Computed values

Crystal, Space group, System, experimental value, Functional, Result
rhombohedral PbRaF6, "R-3, No. 148", -, -, r²SCAN, total magnetic moment per atom 0.00 μB per atom
Li2Cu2SiS4, Pnma, P on S's site, -, "the study of a defect (r2SCAN+rVV10, against HSE06's band edges)", "defect formation energy E_f (EF at midgap, most favorable chemical potentials) 0.58 eV"
rhombohedral Th2Na2P3F, "R3m, No. 160", -, -, G0W0@r2SCAN, minimum direct G0W0 band gap (r2SCAN starting point) 1.81 eV; minimum direct gap minus fundamental gap from G0W0 on top of r2SCAN 0.07 eV
tetragonal ScSr2O3Cl, "P4/nmm, No. 129", -, -, r2SCAN+rVV10, ΔEf -3.40 eV per atom
orthorhombic Sr2C2S, "Cmme, No. 67", start: HSE06, -, G0W0@HSE06, minimum direct G0W0 band gap (HSE06 starting point) 4.13 eV; difference between the lowest direct and fundamental band gaps (E_dir − Eg) from G₀W₀ on top of HSE06 0.00 eV
BN, F-43m, -, "thermal conductivity 6 W/(cm K) (cubic, 300 K)", PET-OMat-S+D3(BJ) (machine-learned potential), directionally averaged lattice thermal conductivity κL at 300 K 800.1 W/m-K; isotropic average of the lattice thermal conductivity tensor at 300 K in the absence of isotopic disorder 1656 W/m-K
LaRh, Cmcm, -, -, PBE, theoretical density 8.39 g cm⁻³; decomposition energy ΔEd (compound minus competing phases) -35 meV atom⁻¹; atomisation energy per atom 5.69 eV per atom; density of states at the Fermi level 0.39 per eV per atom
trigonal BiAu2I, "P3m1, No. 156", -, -, r²SCAN, ΔEf 0.03 eV per atom
hexagonal GaBaSi, "P-6m2, No. 187", -, -, r²SCAN, theoretical density 4.87 g cm⁻³; atomisation energy per atom 3.74 eV per atom; density of states at the Fermi level 0.40 per eV per atom
trigonal In4Ca5Li6Br20, "P-3, No. 147", -, -, r2SCAN+rVV10, calculated energy band gap 3.57 eV
tetragonal Si2N, "P4_2/mnm, No. 136", -, -, PBEsol, "D(E) averaged from about 0.2 eV below to about 0.2 eV above EF 0.285 states/eV per atom; direction-averaged ωp 5.362 eV; free-carrier plasma energy in the ab plane 4.939 eV; ωp ∥ c 6.120 eV; product of resistivity and electron mean free path, averaged over directions 15.80 10⁻¹⁶ Ω m²; ρ0λ within the basal plane 20.61 10⁻¹⁶ Ω m²"
ZrTi3Be2B2, Pmm2, -, -, r²SCAN, largest local moment 0.40 μB; μ0M 0.00 T; magnitude of the spin polarization at the Fermi level 11 %